Formula	Space group	Case	Theory	Result
K4MgZnO4	I222, No. 23	temperature: 300	Boltzmann equation in r²SCAN	average phonon broadening relative to mode frequency at 300 K from the BTE with the r2SCAN functional 5.0 %; relative coherence contribution to the lattice thermal conductivity at 300 K (BTE, r2SCAN) 24 %
Pb2WO5	C2/m, No. 12	temperature: 300	Boltzmann equation in r²SCAN	average phonon broadening relative to mode frequency at 300 K from the BTE with the r2SCAN functional 23.4 %